Calculated properties

| formula | symmetry | case | theory | total energy with respect to the Cc-ordered phase [meV atom⁻¹] |
|---|---|---|---|---|
| monoclinic MgCd2Te3 | Cm, no. 8 | Cm-ordered | r2SCAN | 0.044 |